Calculated properties

When C14 HfAl2 in P63/mmc is calculated with LDA, the unit cell volume (12 atoms) is 197.5 Å³ and the volume per atom is 16.46 Å³.

We ran r²SCAN on Rh₇Pd₆ in R3̄m and found that its unit cell volume (hexagonal axes, Z = 3) is 590.9 Å³.

When B2 LuHg is calculated with MACE-MPA-0 (machine-learned potential), the unit cell volume (2 atoms) is 48.49 Å³.

When CaAgBi2 in P4/nmm is calculated with r2SCAN+rVV10, the unit cell volume is 213.9 Å³ and the number of formula units Z is 2.

When Sc₄PAsBi₂ in P2/m is calculated with GGA-PBEsol, the unit cell volume is 178.1 Å³ and the number of formula units Z is 1.

When Na₃AgZr₂Se₆ in C2/m is calculated with r²SCAN, the unit cell volume is 567.1 Å³, the number of atoms in the cell is 24 and the volume per atom is 23.63 Å³.

We ran GGA-PBEsol on YScN₂ in C2/m and found that its unit cell volume (16 atoms) is 204.6 Å³.

We ran r²SCAN on In₄Al₂N₃Sb₃ in P3m1 and found that its unit cell volume is 270.2 Å³ and its number of atoms in the cell is 12.

We ran vdW-DF2 on LaAu2Pt3 in Cmmm and found that its unit cell volume (Z = 2) is 268.3 Å³.

When LaAl₂Ge₂ in P3̄m1 is calculated with r²SCAN, the unit cell volume (5 atoms) is 112.4 Å³.

We ran GGA-PBE on cubic PbZrO3 in Pm-3m and found that its unit cell volume (5 atoms) is 73.48 Å³.

When Pd₆Ag₃Ge in P2₁/m is calculated with r²SCAN, the unit cell volume (Z = 2) is 313.0 Å³.

We ran LDA on Sc₃Ti₃FeBiSb in P6̄ (remark: doubtful) and found that its unit cell volume (Z = 1) is 170.5 Å³.

When Hg₃TeS₂ in C2 is calculated with r2SCAN+rVV10, the unit cell volume (Z = 2) is 317.3 Å³.

When Mg₂NbRh₂ in Cmmm is calculated with r²SCAN, the unit cell volume is 175.2 Å³ and the number of formula units Z is 2.

When HfZr5C in Cm is calculated with GGA-PBEsol, the unit cell volume is 284.1 Å³ and the number of atoms in the cell is 14.